Simulation summary

compound & space group & method & permittivity at 633 nm (ε1) & permittivity at 633 nm (ε2) \\
\hline
orthorhombic SbZr$_2$ & Pnma, orthorhombic & r2SCAN & 2.2 & 18 \\